First-principles data

PBEsol+SOC gives PtPd15 (space group P-6m2) (on the lattice of PtAu15) a density of states within about 0.4 eV of the Fermi level of 2.136 states/eV per atom.
DFT (r2SCAN) gives a neutral Ni vacancy (site 3 of 7) in CoPdNi14 (space group Amm2) (48-atom cell) a density of states within about 0.4 eV of the Fermi level of 1.125 states/eV per atom, a spin polarisation near the Fermi level of -73.92 % and a largest spin moment on one atom of 2.105 μB.
WC predicts that Zr₂Si (space group #62) (ε_biax = +2.4% in the (001) plane) has a density of states within about 0.4 eV of the Fermi level of 0.953 states/eV per atom.
vdW-DF-cx gives Nb₆GeSb (space group #200) (1/1 superlattice) a density of states within about 0.4 eV of the Fermi level of 1.036 states/eV per atom.
MS-PBEl predicts that TiMo₃Se₅Te₃ (space group #1) has a density of states within about 0.4 eV of the Fermi level of 0.363 states/eV per atom.
hybrid DFT (HSE06) predicts that MgHfPtZn (space group #216) has a density of states within about 0.4 eV of the Fermi level of 0.343 states/eV per atom.
HSE12s predicts that Sr₃NbTi₂O₉ (space group #164) has a density of states within about 0.4 eV of the Fermi level of 0.176 states/eV per atom.
DFT (PBEsol) predicts that NbMo2O6 (space group P42/mnm) has a density of states within about 0.4 eV of the Fermi level of 0.406 states/eV per atom.
hybrid DFT (HSE06) gives Ru3GaGe2 (space group P63/mmc) a density of states within about 0.4 eV of the Fermi level of 0.684 states/eV per atom.
DFT (r2SCAN) predicts that a neutral Al vacancy in YAlGe (space group I4/mmm) (30-atom cell) has a density of states within about 0.4 eV of the Fermi level of 0.341 states/eV per atom.
r2SCAN+D3(BJ) predicts that ScInSeTe₂ (space group #166) (R3̄m ordered phase, 0% dissimilar pairs) has a density of states within about 0.4 eV of the Fermi level of 0.176 states/eV per atom.
hybrid DFT (HSE06) predicts that Co₂Ag₂CuRh (space group #12) has a density of states within about 0.4 eV of the Fermi level of 0.294 states/eV per atom, a spin polarisation near the Fermi level of -17.05 % and a largest spin moment on one atom of 2.282 μB.
DFT (PBEsol) gives the neutral H interstitial in Ca₄La₂As₃O₂ (space group #139) (44-atom supercell) (remark: doubtful) a density of states within about 0.4 eV of the Fermi level of 0.216 states/eV per atom.
WC gives LuIn (space group P4/mmm) a density of states within about 0.4 eV of the Fermi level of 0.743 states/eV per atom.
DFT (PBEsol) gives the neutral O interstitial in W₂Pt₃Pd (space group #25) (36-atom supercell) a density of states within about 0.4 eV of the Fermi level of 0.515 states/eV per atom.
r2SCAN+D3(BJ) gives Nb16CuPt (space group Cmmm) (+2.4% biaxial strain in the (010) plane) a density of states within about 0.4 eV of the Fermi level of 0.931 states/eV per atom, an energy relative to the unstrained cell of 12.46 meV/atom and a mean in-plane stress, positive in tension of 4.535 GPa.
DFT (r2SCAN) gives Zr4Fe7Ge6 (space group Im-3m) (+4.5% biaxial strain in the (001) plane) a density of states within about 0.4 eV of the Fermi level of 0.696 states/eV per atom, a spin polarisation near the Fermi level of -36.69 %, a largest spin moment on one atom of 2.745 μB, an energy relative to the unstrained cell of 26.57 meV/atom and a mean in-plane stress, positive in tension of 6.392 GPa.
v2-sregTM gives TiCoRhSi (space group #67) (1/1 superlattice) a density of states within about 0.4 eV of the Fermi level of 0.503 states/eV per atom, a spin polarisation near the Fermi level of 19.84 % and a largest spin moment on one atom of 0.298 μB.
hybrid DFT (HSE06) predicts that SrCaHf₂Sb₄ (space group #10) has a density of states within about 0.4 eV of the Fermi level of 0.157 states/eV per atom.
optB88-vdW predicts that Sr4Mg3 (space group Cmmm) has a density of states within about 0.4 eV of the Fermi level of 1.095 states/eV per atom.
DFT (r2SCAN) gives NbVRu₂ (space group #123) a density of states within about 0.4 eV of the Fermi level of 0.809 states/eV per atom.
DFT (r2SCAN) gives HfVO₄ (space group #109) (+1.5% strain along the [100] axis, no transverse cell relaxation) a density of states within about 0.4 eV of the Fermi level of 0.250 states/eV per atom, a spin polarisation near the Fermi level of 99.96 %, a largest spin moment on one atom of 1.057 μB, an energy relative to the unstrained cell of 3.262 meV/atom and a uniaxial stress, positive in tension of 6.594 GPa.
TASK predicts that a neutral N vacancy (site 2 of 2) in Zr8Ga4CN3 (space group P-3m1) (48-atom cell) has a density of states within about 0.4 eV of the Fermi level of 0.359 states/eV per atom.
DFT (r2SCAN) predicts that TaTi₃Co₁₂ (space group #71) (under 1.5 GPa pressure) (remark: doubtful) has a density of states within about 0.4 eV of the Fermi level of 0.795 states/eV per atom, a spin polarisation near the Fermi level of -66.32 % and a largest spin moment on one atom of 1.564 μB.
optPBE-vdW predicts that NiNbO4 (space group C2/m) has a density of states within about 0.4 eV of the Fermi level of 0.397 states/eV per atom.
DFT (r2SCAN) gives Ti₃NiGe₂Si₂ (space group #6) a density of states within about 0.4 eV of the Fermi level of 0.556 states/eV per atom.
hybrid DFT (HSE06) predicts that a neutral vacancy on the In sublattice (site 1 of 4) in MgY₂In₉ (space group #123) (24-atom supercell) has a density of states within about 0.4 eV of the Fermi level of 0.386 states/eV per atom.
r2SCAN+SOC predicts that VRuAg₂ (space group #129) has a density of states within about 0.4 eV of the Fermi level of 0.512 states/eV per atom.
HISS predicts that Ti8NiHg3 (space group P4/mmm) has a density of states within about 0.4 eV of the Fermi level of 0.588 states/eV per atom.
hybrid DFT (HSE06) predicts that SrIrRh2In4 (space group C2/m) has a density of states within about 0.4 eV of the Fermi level of 0.388 states/eV per atom.
LAK gives Mn4Al3GaGe4 (space group I4mm) a density of states within about 0.4 eV of the Fermi level of 0.419 states/eV per atom, a spin polarisation near the Fermi level of -9.06 % and a largest spin moment on one atom of 3.073 μB.
hybrid DFT (HSE06) predicts that a neutral In vacancy in Ti2InGa (space group P4/mmm) (32-atom cell) has a density of states within about 0.4 eV of the Fermi level of 0.541 states/eV per atom.